Simulation summary

- Sn2CrTe2F2 (P-4m2): DFT (PBEsol) (remark: not the ground state) V/N 22.3 Å3/atom
- Y6Pt5Cu intermetallic (Immm): r2SCAN meta-GGA partial DOS of Y 4d states at EF per eV and Y atom 0.62, partial DOS of Pt 5d states at EF per eV and Pt atom 0.22, partial DOS of Cu 3d states at EF per eV and Cu atom 0.12
- calcium hafnium oxide CaHf15O31 (P1): r2SCAN meta-GGA effective mass of electrons at an angle of 12° to the crystallographic b axis 3.9 m_0, me* (17° from [001]) 4.8 m_0, electron effective mass at 17° from the normal to the bc plane 8.7 m_0
- orthorhombic cesium lead tribromide (Pnma): DFT-LDA (remark: it relaxed far from the starting structure) E_f -1.28 eV per atom